Calculations on SrSnGeO5 (C2/c) with HSE06 yield a calculated band gap of 4.35 eV.
Calculations on BaAs3 (C2/m) (+0.8% biaxial strain in the (001) plane) with r2SCAN yield a lowest optical phonon at the zone centre (negative if imaginary) of 44.99 cm⁻¹.
Calculations on Rb2PbSnCl6 (P21/c) with r2SCAN+rVV10 yield a distance to the next valence band of 0.60 eV.
With r2SCAN, we obtain for VMoRh (P4/nmm) an absorption of a small sphere in water (400 to 700 nm) of 8.0 μm²/μm³ and an absorption of a small sphere in water (700 to 1350 nm) of 2.7 μm²/μm³.
With r2SCAN+rVV10, we obtain for C6H16N6NiS2 (P-1) an electrons per atom (filled shells, H 1s) of 0.6, a band centre from the valence band top (filled shells, H 1s) of -6.41 eV, an electrons per atom (filled shells, S 3p) of 4.4 and a band centre from the valence band top (filled shells, S 3p) of -2.95 eV.
Calculations on Sr4BiTe3 (Pm-3m) with r2SCAN+rVV10 yield an interband ε2 (0.5 eV) of 18, an interband ε2 (0.75 eV) of 1.8, an interband ε2 (1 eV) of 1.5, an interband ε2 (1.25 eV) of 0.56, an interband ε2 (1.5 eV) of 1.7 and an interband ε2 (2 eV) of 0.43.
With PBEsol, we obtain for Mn3Ir (Pm-3m) (remark: doubtful: the cell is unstable against strain in DFT) a bulk modulus of 314 GPa.
Calculations on MgAgAs (Pnma) with r2SCAN yield a permittivity at 633 nm (ε1) of 22 and a permittivity at 633 nm (ε2) of 13.
With r2SCAN, we obtain for Ba2Au7Al12 (P-6) an absorption of a small sphere in water (400 to 700 nm) of 14 μm²/μm³ and an absorption of a small sphere in water (700 to 1350 nm) of 4.0 μm²/μm³.
With r2SCAN+U, we obtain for V2O3F3 (P1) a bulk modulus of 33 GPa.
With HSE06, we obtain for RbAlTaO3F3 (I212121) a calculated least direct gap of 6.10 eV.
Calculations on Cs2ZrClBr5 (I4mm) with PBEsol yield an elastic constant C33 of 17.42 GPa, an elastic constant C44 of 7.55 GPa, a Poisson's ratio (Hill average) of 0.269, a longitudinal speed of sound in a polycrystal of 2.140 km/s, a transverse speed of sound in a polycrystal of 1.203 km/s and an elastic Debye temperature of 122.6 K.